First-principles data

According to r2SCAN+rVV10 shifted to the HSE06 gap, C20H26N4NiO8 (#2) has a principal refractive index at 589 nm (axis inclined 43° to c) of 1.54, a real part of the refractive index at 589 nm with the electric field 32° off the b axis of 1.81 and a refractive index n at 40° from [100] (λ = 589 nm) of 2.08.